Simulation summary

Calculations on Sc$_{2}$ZnS in P6$_{3}$/mmc with r2SCAN meta-GGA yield a shear modulus of elasticity of 43 GPa and an elastic modulus (E) of 110 GPa. With GGA-PBEsol, we obtain for TbTe in Fm$\bar{3}$m ((110)-plane biaxial strain: +2%, cell clamped out of plane) (remark: doubtful: the cells may be in different spin or electronic states, so their differences needn't come from the stated change) an electronic DOS in a window of about ±0.2 eV centered on the Fermi energy of 4.005 states/eV per atom, an average band velocity magnitude at E$_{F}$ of 0.788 10⁵ m/s, a spin polarization near the Fermi level of -90.04 %, a maximum spin magnetic moment on a single atom of 5.490 Bohr magnetons and a ΔE vs. the undeformed cell of -0.088 meV atom⁻¹. Calculations on Cu$_{9}$Cd$_{3}$GeSb$_{3}$S$_{13}$ in R3 with HSE06 hybrid DFT yield a formation energy from the elements of -0.42 eV atom⁻¹. Calculations on ScNi$_{2}$Cd in Fm$\bar{3}$m with revTPSS yield a formation energy from the elements of -0.28 eV atom⁻¹. With r2SCAN meta-GGA, we obtain for the (103) facet of Sr$_{2}$Cu$_{3}$O$_{4}$Cl$_{2}$ in I4/mmm (terminated by half a plane of Cu, with O$_{2}$Cl beneath) a direction-averaged surface stress (tensile positive) of 0.3 N/m. With r2SCAN meta-GGA, we obtain for ZrRhAu in I4mm a minimum zirconium–rhodium bond distance d$_{min}$ of 2.76 Å and a minimum rhodium–gold bond distance d$_{min}$ of 2.86 Å. With r²SCAN+rVV10 with HSE06 band edges, we obtain for the BaSnO$_{3}$(110) [Pm$\bar{3}$m]/CdGeAs$_{2}$(110) [I$\bar{4}$2d] interface a VBO (BaSnO$_{3}$ − CdGeAs$_{2}$) of -2.91 eV and a CBO (BaSnO$_{3}$ − CdGeAs$_{2}$) of -0.777 eV. With r2SCAN meta-GGA, we obtain for YRh$_{4}$Sn$_{3}$ in R$\bar{3}$m a theoretical bandgap energy of 0.00 eV.